We ran r2SCAN on amorphous Fe56Ta16B15Y13 (remark: a learned potential made the glass) and found that its mass density (ρ) is 8.554 g/cc and its formation energy per atom is 0.062 eV per atom.